Simulation summary

[DFT-r2SCAN] Al2Ag9Sr [I4_1/amd, #141]: cell volume V (48 atoms) = 917.3 Å³
[DFT-r2SCAN] CeB6 [Pm-3m, #221]: unit-cell volume (7 atoms) = 69.68 Å³
[PET-MAD-S 1.6 (machine-learned potential)] Au6Cs2Se3S [Cm, #8]: unit cell volume = 729.8 Å³, number of formula units Z = 2
[PET-OMAD-S (machine-learned potential)] Pb3CaS4 [Pm-3m, #221]: unit cell volume (8 atoms) = 200.2 Å³
[DFT-r2SCAN] ZrPtAl2 [Pnma]: volume of the unit cell (16 atoms) = 270.1 Å³
[vdW-DF2] AlGa4InSb6 [P3m1, #156]: unit cell volume (Z = 1) = 408.5 Å³, volume per atom = 34.04 Å³
[r²SCANh] Mn2HgCuO6 [C2/m, #12]: cell volume V (Z = 2) = 255.8 Å³, volume per atom = 12.79 Å³
[SG4] TaRbF6 [Fm-3m, #225]: unit-cell volume (32 atoms) = 851.7 Å³, volume per atom = 26.62 Å³
[r²SCAN+rVV10] VAg2Cs2S4 [Ibam, #72]: cell volume = 936.4 Å³, number of formula units Z = 4
[DFT-PBEsol] rocksalt AlN: volume of the conventional unit cell (Z = 4) = 66.20 Å³
[PET-OMat-S+D3(BJ) (machine-learned potential)] MoSeTe [P-3m1, #164]: unit cell volume = 131.9 Å³, number of atoms in the cell = 6, volume per atom = 21.99 Å³
[r²SCAN+rVV10] w-BN [P6_3mc, #186]: unit cell volume (Z = 2) = 23.60 Å³